DFT results

orthorhombic BiInTe (Pnma), wavelength: 589; HSE06 with independent particles, at long wavelengths; zero-frequency refractive index n(0) from HSE06 bands in the IPA 3.71; zero-frequency IPA birefringence from the HSE06 band structure 0.359